First-principles data

formula & symmetry & system & functional & remark & result \\
\hline
rhombohedral Mn6Fe7 & R3m, rhombohedral & - & r2SCAN & - & ΔEf 0.1 eV per atom \\
monoclinic Sc6C2ON2 & C2/m, monoclinic & - & r2SCAN & - & density of electronic states at εF 0.21 per eV per atom \\
rhombohedral La2Co3Sn & R-3m, rhombohedral & 119Sn Mössbauer parameters & r2SCAN & - & Sn isomer shift relative to CaSnO3 or SnO2 1.74 mm/s; tin quadrupole splitting Δ -1.07 mm/s; principal component of the electric field gradient at the tin site 12.9 ×10²¹ V/m²; EFG asymmetry parameter η at the Sn site 0.00 \\
hexagonal Zr3IrNi2Zn3(10-10) surface & P-62m, hexagonal & slab thickness = 12.2 Å & LDA & - & vacuum work function 3.5 eV \\
Y5Pd4Au & P4/mmm & - & r2SCAN & - & ρ × λ (worst axis) 11.6 ×10⁻¹⁶ Ω m² \\
monoclinic In2ZnSiO4 & C2/m, monoclinic & under biaxial strain of +4.5% in the (001) plane & WC & - & calculated Eg 0.0 eV \\
monoclinic Ca5MnO6(2 0 1) surface & C2/m, monoclinic & top layer a half-occupied layer of Mn, then O, from the bulk band edges & HSE06 & - & valence band maximum below the vacuum level 4.2 eV \\
cubic Y6Mg23Ru & Fm-3m, cubic & - & r2SCAN & - & elastic stiffness constant C11 56.1 GPa; elastic stiffness constant C12 36.3 GPa; elastic stiffness constant C44 33.6 GPa \\
Sc3Ag2Zn3 & P-62m & - & r2SCAN & - & ε1 at 633 nm -8.4; ε″(633 nm) 17 \\
hexagonal Ti3AlB8 & P6/mmm, hexagonal & - & r2SCAN & - & net spin moment 0.0 μ_B/atom \\
ScAs(100) on Ta2Ni(101) & - & - & r²SCAN+rVV10 & - & work of separation 2.65 J m⁻²; smallest cross-interface atomic separation 2.50 Å; contact potential across the interface -0.10 eV \\
monoclinic HgFeBrF4 & C2/m, monoclinic & - & r²SCAN+U+rVV10 & - & intralayer electron effective mass 43 m_0; density-of-states mass of conduction electrons 22 m_0; CB effective density of states at 300 K 2.5e+21 cm^-3; E(next same-spin CB) − E(lowest CB) 0.08 eV; effective mass of a hole (m*h) 1.5 m_0; in-plane hole mass 2.2 m_0 \\
monoclinic Cs2Ni3PuF12 & C2/m, monoclinic & - & r²SCAN+U & - & magnitude of the spin contribution to the nickel magnetic moment in the presence of SOC 1.74 μB; magnitude of the spin contribution to the plutonium magnetic moment in the presence of SOC 3.37 μB; net spin magnetisation including spin-orbit coupling 1.86 μB per formula unit \\
triclinic Cs2KNp2O7 & P-1, triclinic & - & r²SCAN+U & - & volume per atom 19 A^3/atom \\
cubic Zr4Ru7As6 & Im-3m, cubic & - & r2SCAN & - & average QTAIM charge of Zr 1.75 e; average QTAIM charge of Ru -0.46 e; average QTAIM charge of As -0.63 e \\
orthorhombic FrFe2Te3 & Cmcm, orthorhombic & - & r²SCAN+rVV10 & - & Fe–Te nearest-neighbor distance 2.55 Å; Fr–Te nearest-neighbor distance 3.93 Å \\
rhombohedral perovskite lanthanum aluminate(11-20) surface & - & top layer 2 O, then O, from the bulk band edges & HSE06 & - & valence band maximum below the vacuum level 7.5 eV \\
orthorhombic BaYAgSe3 & Cmcm, orthorhombic & H_i defect & HSE06 & - & (+/-) thermodynamic transition level above the valence band edge 1.31 eV; (+/-) thermodynamic transition level below the conduction band edge 0.76 eV \\
triclinic Gd2Cu(SO4)2(TeO3)2 & P-1, triclinic & - & r²SCAN+U & - & unsigned quadrupole coupling constant (QCC) of S 3.10 MHz; S NQR frequency ν_NQR (highest line) 1.78 MHz \\
monoclinic Cu5ZnGe & C2/c, monoclinic & - & r2SCAN & - & CIELAB lightness L* 84; a* coordinate in CIELAB color space 2; b* 9; CIELAB chroma 9 \\
hexagonal TiCoGe & P-62m, hexagonal & - & r2SCAN & - & volume dependence of the magnetic moment, ∂ln m/∂ln V 2.06; bulk modulus −V(∂P/∂V) 166 GPa \\
trigonal Tl4Ag6S5 & P31m, trigonal & - & r²SCAN+rVV10 & - & E_above_hull 70 meV atom⁻¹; cohesion energy 3.10 eV per atom; volumetric mass density 7.35 g/cm³; formation energy per atom including spin-orbit coupling -0.145 eV per atom \\
orthorhombic Co4Ni3 & Immm, orthorhombic & - & r2SCAN & - & volumetric mass density 9.18 g/cm³ \\
Zr4Al & I4/m & - & r2SCAN & - & average QTAIM charge of Zr 0.28 e; average QTAIM charge of Al -1.11 e \\
triclinic C13H16FN5O2S2 & P-1, triclinic & - & r²SCAN+rVV10 & - & H–N nearest-neighbor distance 1.01 Å; C–H nearest-neighbor distance 1.08 Å; shortest N–N distance 1.27 Å; C–N nearest-neighbor distance 1.32 Å; C–F nearest-neighbor distance 1.35 Å; shortest C–C distance 1.38 Å \\
weberite-type Ag2Te2O7 & - & - & r²SCAN with spin–orbit coupling & The undoped crystal's own electrons and holes change the coefficient by 10 μV/K or more up to 10²¹ per cm³ at 300 K, up to 10²¹ at 600 K and up to 10²¹ at 900 K, and the second set's often at heavier doping and lower temperature too. Those values, of which some even have their sign reversed, hang on the overlap, and on giving electrons and holes the same relaxation time. r2SCAN can close a real gap. HSE06 gives these bands a gap of 0.65 eV; The holes are so heavy that they may hop rather than move in bands, which the calculation assumes & intrinsic carrier density at 300 K 1.3e+20 cm^-3; intrinsic carrier density at 600 K 2.6e+20 cm^-3; intrinsic carrier density at 900 K 4e+20 cm^-3 \\
HfZrSn2S4Se4 & C2/m & - & LDA & doubtful: it includes the strain energy of another functional's geometry & ΔEf -1.0 eV per atom \\
monoclinic Ga4TeS3 & Cm, monoclinic & 2D sheet, 1L nanosheet & rVV10 & - & cleaving energy 0.3 J m⁻² \\
stannite Cu2CdSiTe4 & - & In_Cd defect & r²SCAN+rVV10 with HSE06 band edges & - & zero-phonon line energy E_ZPL for capture of a hole by the defect with charge 0 1.14 eV; reorganization energy for hole capture by the q = 0 defect 0.22 eV; average phonon energy for hole capture in charge state 0 20 meV; lower-bound Huang-Rhys factor for capture of a hole by the defect with charge 0 11.0; ΔEb (classical, nonradiative hole capture, q = 0) 0.95 eV; photoluminescence peak energy for radiative recombination of a valence-band hole with the defect in charge state 0 0.92 eV \\
Ti3Pt & Pm-3n & - & OFR2 & - & density of states N(E) averaged over approximately EF ± 0.4 eV 1.231 states/eV per atom \\
Ca(OH)2 on GaS & - & - & HSE06 with r²SCAN's spin-orbit shift & - & calculated Eg(bottom layer) 3.30 eV; calculated Eg(top layer) 5.13 eV \\
trigonal CV2 & P-3m1, trigonal & +3% strain applied along the [0001] axis & AM05 & - & lowest zone-center optical phonon frequency (negative if imaginary) 223.2 cm^-1 \\